Simulation summary

Formula, Symmetry, Functional, Remark, Result
Sr2RuTaO6, P4/mmm, DFT-r2SCAN, -, unit-cell volume (10 atoms) 127.3 Å³; volume per atom 12.73 Å³
tetragonal lanthanum gold bismuth antimonide LaAuBiSb, P4/nmm, DFT-r2SCAN, -, unit-cell volume 219.8 Å³; number of formula units Z 2; volume per atom 27.47 Å³
Cs3Na2SiAs3, C2/m, DFT-PBE, -, cell volume (36 atoms) 1206 Å³
rhombohedral iron scandium oxide FeSc3O6, R3, r²SCAN+U, -, unit cell volume (hexagonal axes) 678.0 Å³; number of atoms in the cell 60; volume per atom 11.30 Å³
tetragonal strontium magnesium mercury nitride SrMgHgN2, I4mm, SCAN+rVV10, -, unit cell volume (Z = 2) 171.9 Å³
Cu2CdGeS2Te2, Ama2, DFT-r2SCAN, -, unit cell volume (32 atoms) 769.3 Å³
SrPtSb, I41md, r²SCAN+rVV10, -, unit cell volume (Z = 4) 316.6 Å³; volume per atom 26.38 Å³
cubic rubidium tantalum manganese fluoride Rb2TaMnF6, Fm-3m, SCAN+rVV10, -, cell volume V 620.4 Å³; number of atoms in the cell 40
rhombohedral yttrium lutetium aluminum oxide Y2LuAlO6, R-3, DFT-PBEsol, -, conventional cell volume (hexagonal axes) 360.1 Å³; number of formula units Z 3; volume per atom 12.00 Å³
Cu2Cd Laves phase, P63/mmc, PET-OMat-S (machine-learned potential), -, cell volume 177.4 Å³; number of formula units Z 4; volume per atom 14.79 Å³
orthorhombic intermetallic Zr3Mo, Immm, PET-MAD-S 1.6 (machine-learned potential), -, unit cell volume 170.0 Å³; number of atoms in the cell 8; volume per atom 21.25 Å³
orthorhombic intermetallic TiCoCu2, Fmmm, BEEF-vdW, -, unit-cell volume (16 atoms) 199.9 Å³
SrTaNO2, P4mm, DFT-r2SCAN, -, cell volume V (5 atoms) 67.72 Å³
cubic aluminum tantalum oxide AlTaO4, F-43m, DFT-PBEsol, -, conventional cell volume 571.4 Å³; number of atoms in the cell 24
orthorhombic cesium magnesium zinc phosphide CsMgZn3P3, Pmm2, DFT-PBEsol, -, cell volume 172.3 Å³; number of formula units Z 1; volume per atom 21.53 Å³
durangite (NaAl(AsO4)F), -, DFT-r2SCAN, -, unit-cell volume (Z = 4) 353.6 Å³
trigonal rubidium sodium mercury fluoride Rb3Na2HgF9, P-3m1, DFT-r2SCAN, -, cell volume V (15 atoms) 252.4 Å³
triclinic ordered Ta0.5Nb0.5P2, P1, GAM, doubtful: it relaxed to a cell whose proportions differ from the given one's by over 8%, volume of the conventional unit cell (6 atoms) 88.89 Å³
rhombohedral lead tin selenide Pb5Sn3Se8, R-3m, DFT-r2SCAN, -, "unit cell volume (hexagonal axes, 48 atoms) 1376 Å³"
tetragonal intermetallic Tm2Pd2Pb, P4/mbm, DFT-r2SCAN, -, unit cell volume 214.5 Å³; number of atoms in the cell 10; volume per atom 21.45 Å³
tetragonal intermetallic Au3SnBi2, I4/mmm, DFT-r2SCAN, -, conventional cell volume 297.7 Å³; number of formula units Z 2
cubic intermetallic Hf3Ag, Pm-3m, DFT-r2SCAN, -, conventional cell volume (4 atoms) 82.38 Å³
tetragonal yttrium scandium niobium oxide YScNb2O8, I-4, SevenNet-l3i5 (machine-learned potential), -, conventional cell volume (24 atoms) 290.7 Å³; volume per atom 12.11 Å³
rhombohedral sodium nickel ruthenium oxide NaNi2RuO6, R3, r²SCAN+U, -, conventional cell volume (hexagonal axes) 308.1 Å³; number of atoms in the cell 30
KHgAs, P4/nmm, DFT-r2SCAN, -, unit-cell volume 168.7 Å³; number of formula units Z 2
trigonal Rb2Ga2As2O7, P-3m1, r²SCAN+rVV10, -, conventional cell volume (13 atoms) 232.2 Å³
1T-PdTe2, -, DFT-r2SCAN, -, conventional cell volume 75.32 Å³; number of atoms in the cell 3
hexagonal hafnium chromium nitride HfCrN2, P-6m2, DFT-PBEsol, -, unit cell volume 39.85 Å³; number of formula units Z 1; volume per atom 9.962 Å³
orthorhombic hafnium titanium platinum antimonide HfTi2Pt4Sb4, Aem2, DFT-HSE06, -, unit cell volume (Z = 4) 947.0 Å³
trigonal intermetallic TiAl5, P-3m1, EAM (force field), -, unit-cell volume 206.8 Å³; number of atoms in the cell 12
tetragonal GeTe2, I-42d, HSEsol, -, unit cell volume (Z = 4) 402.0 Å³
Ti3Ag3O, P4/mmm, DFT-r2SCAN, -, unit cell volume (7 atoms) 105.5 Å³